DFT results

Task: estimate the r2SCAN result for Fr2AsOF5 (I4mm).
Answer: distance to the convex hull 0.0 meV/atom, density 5.33 g cm⁻³ and E_form (SOC) -2.519 eV atom⁻¹

Task: estimate the r2SCAN result for Cu2RuLa8 (C2/m).
Answer: C_abs/V of a small sphere in water (400–700 nm) 17 μm²/μm³ and C_abs/V of a small sphere in water (700–1350 nm) 4.0 μm²/μm³